{"formula": "MoTe₂ monolayer/Cr(110)", "xc": "r2SCAN+rVV10", "unrelaxed work of separation [J/m²]": 1.65, "spacing [Å]": 2.46, "work function of the contact [eV]": 4.92, "change of vacuum level on adding the sheet [eV]": -0.584}
{"formula": "PtS₂ monolayer/PtTe", "xc": "r2SCAN+rVV10", "unrelaxed work of separation [J/m²]": 0.333, "spacing [Å]": 3.25, "work function of the contact [eV]": 4.77, "change of vacuum level on adding the sheet [eV]": 0.392}
{"formula": "phosphorene monolayer/Pt₃Sn(111)", "xc": "r2SCAN+rVV10", "remark": "the sheet didn't stay whole", "unrelaxed work of separation [J/m²]": 2.298, "spacing [Å]": 2.346, "work function of the contact [eV]": 5.219, "change of vacuum level on adding the sheet [eV]": -0.603}
{"formula": "ZrNCl monolayer/Ni(110)", "xc": "r2SCAN+rVV10", "unrelaxed work of separation [J/m²]": 0.747, "spacing [Å]": 2.239, "work function of the contact [eV]": 4.362, "change of vacuum level on adding the sheet [eV]": 0.247}
{"formula": "α-In₂Se₃ monolayer (tetrahedral In down)/Cd(0001)", "xc": "r2SCAN+rVV10", "unrelaxed work of separation [J/m²]": 0.360, "spacing [Å]": 3.33, "work function of the contact [eV]": 3.90, "change of vacuum level on adding the sheet [eV]": 1.52}
{"formula": "ZrS₂ monolayer/Pb(110)", "xc": "r2SCAN+rVV10", "unrelaxed work of separation [J/m²]": 0.539, "spacing [Å]": 2.77, "work function of the contact [eV]": 3.75, "change of vacuum level on adding the sheet [eV]": 1.50}
{"formula": "PtS₂ monolayer/Ru(101̄1)", "xc": "r2SCAN+rVV10", "remark": "the sheet didn't stay whole", "unrelaxed work of separation [J/m²]": 2.441, "spacing [Å]": 1.90, "work function of the contact [eV]": 5.048, "change of vacuum level on adding the sheet [eV]": 0.419}
{"formula": "SnSe monolayer/Tl(101̄0)", "xc": "r2SCAN+rVV10", "unrelaxed work of separation [J/m²]": 0.489, "spacing [Å]": 2.921, "work function of the contact [eV]": 3.651, "change of vacuum level on adding the sheet [eV]": 0.212}
{"formula": "GaSe monolayer/Bi(011̄2)", "xc": "r2SCAN+rVV10", "unrelaxed work of separation [J/m²]": 0.290, "work function of the contact [eV]": 4.160, "change of vacuum level on adding the sheet [eV]": -0.010}
{"formula": "MoTe₂ monolayer/Ta(111)", "xc": "r2SCAN+rVV10", "unrelaxed work of separation [J/m²]": 1.61, "spacing [Å]": 2.30, "work function of the contact [eV]": 3.91, "change of vacuum level on adding the sheet [eV]": 0.379}
{"formula": "monolayer antimonene on Al(100)", "xc": "r2SCAN+rVV10", "unrelaxed work of separation [J/m²]": 0.550, "spacing [Å]": 2.648, "work function of the contact [eV]": 4.448}
{"formula": "SnSe₂ monolayer/Ti₃C₂Cl₂", "xc": "r2SCAN+rVV10", "unrelaxed work of separation [J/m²]": 0.237, "spacing [Å]": 3.433, "work function of the contact [eV]": 4.532, "change of vacuum level on adding the sheet [eV]": 0.708}